Calculations on As on Al's site in CuAu-ordered InAlAs2 (P-4m2) with r²SCAN+rVV10 with HSE06 band edges yield a FWHM at 300 K of the luminescence from electron capture by a centre of charge +1 of 0.23 eV.
With r²SCAN with HSE06 band edges, we obtain for a Vac_{O} center in tetragonal germanium dioxide (remark: further charges may be stable) a full width at half maximum of the emission band at 300 K for hole capture at charge 0 of 0.70 eV.
With r²SCAN+rVV10 with HSE06 band edges, we obtain for a F_{S} center in Rb2GeS3 (C2/m) (4i site at (0.39, 0, 0.59)) a full width at half maximum of the emission band at 300 K for hole capture at charge -1 of 0.58 eV.
With hybrid DFT (HSE06), we obtain for a N_{O} center in ordered Sn0.25Ge0.75O2 (Immm) (4j site at (0.5, 0, 0.31)) a full width at half maximum of the emission band at 300 K for hole capture at charge -1 of 0.73 eV.
With r²SCAN+rVV10 with HSE06 band edges, we obtain for a N_{i} center in ThNI (thorium nitride iodide) (P4/nmm) a FWHM at 300 K of the luminescence from electron capture by a centre of charge 0 of 0.55 eV.
With r²SCAN with HSE06 band edges, we obtain for a Vac_{Ca} center in breyite (calcium metasilicate) (P-1) (2i site at (0.41, 0.77, 0.35)) a FWHM at 300 K of the luminescence from electron capture by a centre of charge -1 of 0.82 eV.
With r²SCAN with HSE06 band edges, we obtain for a Ti_{Al} center in barium aluminum oxide (Ba2Al2O5) (Imma) (site at 0 0 0, multiplicity 4, Wyckoff letter a) (remark: The perfect crystal gains by a distortion that a defect or a carrier set off in another calculation, so it is probably unstable at 0 K, and these numbers are for the undistorted form; Its formation energy is below zero at every Fermi level, so either the crystal takes up this defect in bulk, or a competing phase that would limit it isn't listed) a full width at half maximum of the emission band at 300 K for hole capture at charge 0 of 0.70 eV.
Calculations on an O_{F} center in BaSF (C2/m) with r²SCAN with HSE06 band edges (remark: further charges may be stable) yield a FWHM at 300 K of the luminescence from electron capture by a centre of charge 0 of 0.48 eV.
With r²SCAN with HSE06 band edges, we obtain for a Vac_{N} center in Hf2N2S (P-3m1) (remark: further charges may be stable) a FWHM at 300 K of the luminescence from electron capture by a centre of charge +2 of 0.42 eV.
Calculations on a F_{O} center in M-yttrium niobate (Wyckoff position 8f (0.16, 0.29, 0.66)) with r²SCAN with HSE06 band edges (remark: further charges may be stable) yield a full width at half maximum of the emission band at 300 K for hole capture at charge 0 of 0.66 eV.
Calculations on a Si_{As} center in α-quartz-type gallium arsenate (P3121) with r²SCAN with HSE06 band edges (remark: further charges may be stable) yield a FWHM at 300 K of the luminescence from electron capture by a centre of charge 0 of 0.70 eV.
With r²SCAN with HSE06 band edges, we obtain for an Al_{Ge} center in MgGeN2 (magnesium germanium nitride) (Cm) (site at 0.75 0 0.27, multiplicity 2, Wyckoff letter a) (remark: further charges may be stable) a FWHM at 300 K of the luminescence from electron capture by a centre of charge 0 of 0.48 eV.
With r²SCAN with HSE06 band edges, we obtain for a F_{O} center in La2O2(SO4) (lanthanum oxysulfate) (C2/c) (Wyckoff position 8f (0.25, 0.49, 0.62)) a full width at half maximum of the emission band at 300 K for hole capture at charge 0 of 0.63 eV.
With r²SCAN with HSE06 band edges, we obtain for a Vac_{S} center in CaZnOS (calcium zinc oxysulfide) (P63mc) a FWHM at 300 K of the luminescence from electron capture by a centre of charge +2 of 0.56 eV.
Calculations on a Vac_{O} center in ordered AgIn0.5Al0.5O2 (P-3m1) (2d site at (1/3, 2/3, 0.09)) with r²SCAN with HSE06 band edges (remark: further charges may be stable) yield a FWHM at 300 K of the luminescence from electron capture by a centre of charge +1 of 0.38 eV.
With r²SCAN with HSE06 band edges, we obtain for a Li_{Zn} center in lanthanum zinc platinum oxide (La2ZnPtO6) (P21/c) (remark: further charges may be stable) a FWHM at 300 K of the luminescence from electron capture by a centre of charge 0 of 0.51 eV.